* Y3GeTe2 (P-3m1): r²SCAN lattice parameter along the a axis 4.281 Å, unit cell dimension c 10.70 Å, volumetric mass density 5.811 g/cm^3, mean nearest-neighbor separation 2.984 Å, minimum interatomic distance 2.890 Å
* MgLaRu2Ge2 (P4mm): r²SCAN lattice parameter along the a axis 4.304 Å, unit cell dimension c 6.467 Å, volumetric mass density 7.080 g/cm^3, mean nearest-neighbor separation 2.628 Å
* NbTa5Mo6 (Immm): r²SCAN lattice parameter along the a axis 4.547 Å, cell length b 6.429 Å, unit cell dimension c 13.66 Å, volumetric mass density 13.09 g/cm^3, mean nearest-neighbor separation 2.782 Å, minimum first-shell distance around Nb 2.782 Å
* K3Nb2AsSe11 (Cc): GGA-PBE lattice parameter along the a axis 15.226 Å, cell length b 13.482 Å, unit cell dimension c 10.042 Å, lattice angle β 98.87 degrees